We ran r2SCAN on AgOsCl₆ (P4₂/m, no. 84) and found that its electron DOS effective mass is 5.3 m0, its electron effective density of states (Nc) at 300 K is 3e+20 cm^-3, its energy separation to the next conduction band of the same spin is 0.00 eV, its effective mass of a hole (m*h) is 6.7 m0, its hole density-of-states effective mass is 7.5 m0 and its effective DOS Nv (T = 300 K) is 5.1e+20 cm^-3.

We ran r²SCAN with HSE06 band edges on interstitial Mg in ilmenite MgSnO₃ (at the defect's most favorable μ limit) (remark: further charges may be stable) and found that its formation energy for EF in the middle of the band gap is 0.78 eV.

We ran rVV10 on Hf₂WS₃Se₃ (P3m1, no. 156) and found that its lowest optical phonon frequency at Γ (imaginary shown as negative) is 20.03 cm⁻¹.

When ScAg₈Zn₂ (C2/m, no. 12) is calculated with r2SCAN, the closest Ag–Zn contact distance is 2.74 Å and the closest Sc–Ag contact distance is 2.86 Å.